Computed values

RuRh2PtGa4 [R-3m] by r2SCAN → interband ε2 (0.5 eV) 27, interband ε2 (0.75 eV) 33, interband ε2 (1 eV) 29, interband ε2 (1.25 eV) 23, interband ε2 (1.5 eV) 18, interband ε2 (2 eV) 22
V2MoCr3 [Cmmm] by r2SCAN → interband ε2 (0.5 eV) 39, interband ε2 (0.75 eV) 21, interband ε2 (1 eV) 22, interband ε2 (1.25 eV) 16, interband ε2 (1.5 eV) 17, interband ε2 (2 eV) 32